Computed values

Cs2AgTaSe4 (space group Fddd), uniaxially strained by -1% along [010]; PBEsol; lowest optical phonon frequency at Γ (imaginary shown as negative) 14.16 cm^-1; orientationally averaged electronic relative permittivity εr,∞ 4.605; long-wavelength index of refraction (isotropic average) 2.146
Na5InCl8 (space group Cmmm); r2SCAN+rVV10; Bader volume averaged over Na sites 9.1 Å³; Bader volume averaged over In sites 13.5 Å³; Bader volume averaged over Cl sites 34.4 Å³
Ba3Ti3H2O7 (space group P4/mmm); r²SCAN; volume per atom 13 Å^3/atom
a-In40O60, iron replacing indium; HSE06 (remark: this method failed its lab check; a learned potential made the glass; often metastable); site-to-site standard deviation of the ε(0/-1) transition level relative to the valence band maximum 0.43 eV